amorphous O₀.₆La₀.₄, titanium interstitial, site-averaged
functional: HSE06
remark: this method failed its lab check; a learned potential made the glass
effective correlation energy U_eff at q = +3: 0.03 eV

amorphous O₀.₆₂₅Al₀.₂₅Hf₀.₁₂₅, copper interstitial, site-averaged
functional: HSE06
remark: this method failed its lab check; a learned potential made the glass; only 2 of 6 sites gave a value
effective correlation energy U_eff at q = +2: 2.64 eV

amorphous SrTiO3, S on O's site, mean over sites
functional: HSE06
remark: this method failed its lab check; a learned potential made the glass
effective correlation energy U_eff at q = +1: -0.99 eV
effective correlation energy U_eff at q = 0: 2.54 eV

amorphous O₀.₆Y₀.₄, tantalum at the yttrium position, site-averaged
functional: HSE06
remark: this method failed its lab check; a learned potential made the glass
effective correlation energy U_eff at q = 0: 0.63 eV

amorphous Al₀.₄₂₈₆O₀.₄₂₈₆N₀.₁₄₂₉, titanium at the aluminum position, site-averaged
functional: HSE06
remark: this method failed its lab check in oxides; a learned potential made the glass
effective correlation energy U_eff at q = 0: 1.76 eV

amorphous O₀.₆Al₀.₄, palladium at the aluminum position, site-averaged
functional: HSE06
remark: this method failed its lab check; a learned potential made the glass
effective correlation energy U_eff at q = 0: 1.09 eV
effective correlation energy U_eff at q = -1: 1.49 eV
effective correlation energy U_eff at q = -2: 0.87 eV

amorphous O₀.₆Ga₀.₄, molybdenum at the gallium position, site-averaged
functional: HSE06
remark: this method failed its lab check; a learned potential made the glass
effective correlation energy U_eff at q = +2: 0.79 eV
effective correlation energy U_eff at q = +1: 0.88 eV
effective correlation energy U_eff at q = 0: 1.28 eV